DFT results

zinc-blende beryllium telluride / PBEsol / average lattice thermal conductivity at 300 K: 86.55 W/mK / average κ_L at 300 K (isotopically pure): 177.6 W/mK
ScHfRuGa [P4mm] / r2SCAN / Sc-3d N(E_F) per eV per Sc atom: 0.22 / Hf-5d N(E_F) per eV per Hf atom: 0.28 / Ru-4d N(E_F) per eV per Ru atom: 0.38 / Ga-4s N(E_F) per eV per Ga atom: 0.067 / Ga-4p N(E_F) per eV per Ga atom: 0.13